orthorhombic AlW3Mo2O12 [Cmmm]
functional: r²SCAN+U
energy lowering from the trial's own spin structure to the most stable one found, whether collinear or non-collinear: 1.0 meV per magnetic atom
energy gain of noncollinear order at fixed geometry: 1.0 meV per magnetic atom
∠(S_i, S_j) for the closest spins that are neither parallel nor antiparallel: 144 °
energy gain of noncollinear order over the lowest collinear state: 1.0 meV per magnetic atom
noncoplanar stabilization energy relative to the most stable coplanar or collinear spin configuration: 0.0 meV per magnetic atom
stabilization energy of the lowest collinear or noncollinear state relative to the ferromagnet: 8 meV per magnetic atom